Calculated properties

Calculations on Mg2Cd3S3Se2 (space group R3m, #160) (biaxially strained by +3% in the (0001) plane) with r2SCAN yield a calculated smallest direct gap of 1.514 eV.

Calculations on Ba3MgGe2(010) (space group Ibam, #72) (23.0 Å thick film) with HSE06 yield a calculated smallest direct gap of 0.519 eV.

With DD-r²SCANH, we obtain for CsLuInF7 (space group Amm2, #38) a calculated smallest direct gap of 10.37 eV.

With HSE06, we obtain for KSr2O6I (space group R-3, #148) a calculated smallest direct gap of 5.057 eV.